Computed values

r2SCAN+rVV10 gives 1T-rhodium ditelluride a computed band gap including spin-orbit coupling of 0.00 eV. In experiments on RhTe2 (phase not stated), the band gap is 0 eV (a metal, no gap).

HSE predicts that a chemically disordered alloy of Mg0.5Zn0.5WO4 (space group P2/c, #13) has a computed band gap including spin-orbit coupling of 4.61 eV, a computed Eg^dir of 4.68 eV and a computed band-gap bowing of 0.14 eV.